First-principles data

DFT (r2SCAN) gives MnIrP in Pnma a density of states at the Fermi energy of 0.41 per eV per atom. DFT (r2SCAN) gives Ca2ScPd5Zn2 in P4/mbm a number of 3d electrons per scandium atom in filled states of 1.7, an E_F-referenced center of mass of the occupied Sc 3d partial DOS of -2.14 eV, a number of 4d electrons per palladium atom in filled states of 9.5, an E_F-referenced center of mass of the occupied Pd 4d partial DOS of -3.08 eV, a number of 3d electrons per zinc atom in filled states of 10 and an E_F-referenced center of mass of the occupied Zn 3d partial DOS of -7.51 eV. MACE-MPA-0 (machine-learned potential) predicts that Fe6ScAlN in P4mm (1 + 1 superlattice) (remark: doubtful: it relaxed to a cell whose proportions differ from the given one's by over 8%) has a cell volume per atom of 11.5 Å3/atom. DFT (r2SCAN) gives Mg2Pd6BP in P-1 an abs(C_Q) for B of 0.322 MHz, a highest B NQR frequency of 0.163 MHz, a P-site V_zz of 3.27 ×10²¹ V/m² and an asymmetry parameter η of the P EFG tensor of 0.33.